Calculated properties

Compound  Symmetry  Theory  Remark  Spin moment at the Gd site [μ_B]
monoclinic Gd(NO3)(OH)2  #4  RPBE  it relaxed far from the starting structure  6.85